Crystal, Symmetry, Theory, Result
hexagonal Mo₃P₄, "P6₃/mmc, No. 194", r²SCAN, unit cell volume (14 atoms) 212.9 Å³
orthorhombic Ba₃O, "Cmme, No. 67", r²SCAN, cell volume 894.5 Å³; number of atoms in the cell 16
beta-manganese monosulfide, "F-43m, No. 216", BLYP, unit cell volume 173.9 Å³; number of atoms in the cell 8
hexagonal Tl₂SbCl, "P-6m2, No. 187", rev-vdW-DF2, unit-cell volume 246.5 Å³; number of formula units Z 2